Calculated properties

According to r²SCAN with HSE06 band edges, In on Cd's site in CdGeAsP (I212121) (in the growth that favours it most) has a defect formation energy with E<sub>F</sub> halfway between the VBM and CBM of 0.20 eV.
At the r²SCAN with HSE06 band edges level, the point defect V<sub>Si</sub> in BeZnSi<sub>2</sub>P<sub>4</sub> (I-4) (2b position, fractional coordinates 0, 0, 0.5, optimal growth conditions for forming the defect) (remark: further charges may be stable) shows a defect formation energy with E<sub>F</sub> halfway between the VBM and CBM of 2.48 eV.
At the r²SCAN+rVV10 with HSE06 band edges level, K on Ba's site in BaHgSe2 (Pmc21) (site 2a at 0 0.39 0.32, in the growth that favours it most) shows a defect formation energy with E<sub>F</sub> halfway between the VBM and CBM of 0.04 eV.
At the r²SCAN with HSE06 band edges level, the point defect Ba<sub>K</sub> in KTaP<sub>2</sub>O<sub>6</sub>(P<sub>2</sub>O<sub>7</sub>) (P2<sub>1</sub>2<sub>1</sub>2<sub>1</sub>) (growth conditions giving the lowest defect formation energy) (remark: further charges may be stable) shows a defect formation energy with E<sub>F</sub> halfway between the VBM and CBM of -1.34 eV.
According to r²SCAN with HSE06 band edges, Cu on Cd's site in Cu2CdSiSe4 (Pmn21) (in the growth that favours it most) has a defect formation energy with E<sub>F</sub> halfway between the VBM and CBM of 0.10 eV.
According to r²SCAN+rVV10 with HSE06 band edges, N on Te's site in Mg3CdTe4 (P-43m) (in the growth that favours it most) (remark: further charges may be stable) has a defect formation energy with E<sub>F</sub> halfway between the VBM and CBM of 1.79 eV.
At the r²SCAN with HSE06 band edges level, the point defect V<sub>La</sub> in LaAs<sub>2</sub> (Cc) (Wyck. 4a, frac. coords. 0.39 0.2 0.21, most defect-favoring growth limit) shows a defect formation energy with E<sub>F</sub> halfway between the VBM and CBM of 2.22 eV.
At the r²SCAN with HSE06 band edges level, the point defect Ce<sub>Cd</sub> in CdSiP<sub>2</sub> (I-42d) (growth conditions giving the lowest defect formation energy) shows a defect formation energy with E<sub>F</sub> halfway between the VBM and CBM of 1.75 eV.
According to r²SCAN with HSE06 band edges, Mg on In's site in CaIn2O4 (Fd-3m) (in the growth that favours it most) (remark: further charges may be stable) has a defect formation energy with E<sub>F</sub> halfway between the VBM and CBM of 1.32 eV.
At the r²SCAN with HSE06 band edges level, the point defect Al<sub>Sc</sub> in ScAl<sub>3</sub>C<sub>3</sub> (P6<sub>3</sub>/mmc) (growth conditions giving the lowest defect formation energy) shows a defect formation energy with E<sub>F</sub> halfway between the VBM and CBM of 0.86 eV.
According to r²SCAN with HSE06 band edges, the point defect Ca<sub>Zr</sub> in t-ZrO<sub>2</sub> (growth conditions giving the lowest defect formation energy) (remark: further charges may be stable) has a defect formation energy with E<sub>F</sub> halfway between the VBM and CBM of 0.33 eV.
According to r²SCAN+rVV10 with HSE06 band edges, the point defect H<sub>i</sub> in Cu<sub>3</sub>Ga<sub>3</sub>Te<sub>4</sub>Se<sub>2</sub> (C2) (growth conditions giving the lowest defect formation energy) has a defect formation energy with E<sub>F</sub> halfway between the VBM and CBM of 1.92 eV.
At the r²SCAN with HSE06 band edges level, the point defect H<sub>i</sub> in KMgP<sub>3</sub>O<sub>9</sub> (P-6c2) (growth conditions giving the lowest defect formation energy) shows a defect formation energy with E<sub>F</sub> halfway between the VBM and CBM of 1.80 eV.
According to r²SCAN with HSE06 band edges, the point defect B<sub>Ge</sub> in Ca<sub>2</sub>Ge (Pnma) (growth conditions giving the lowest defect formation energy) has a defect formation energy with E<sub>F</sub> halfway between the VBM and CBM of 1.74 eV.
According to r²SCAN+rVV10 with HSE06 band edges, the point defect La_Hg in monoclinic Ag2HgS2SnTe2 (C2, monoclinic) (defect formation energy minimized over growth conditions) has a defect formation energy with E<sub>F</sub> halfway between the VBM and CBM of 1.47 eV.
At the r²SCAN with HSE06 band edges level, the point defect V<sub>Al</sub> in YAlTeO<sub>6</sub> (P-31c) (growth conditions giving the lowest defect formation energy) shows a defect formation energy with E<sub>F</sub> halfway between the VBM and CBM of 4.22 eV.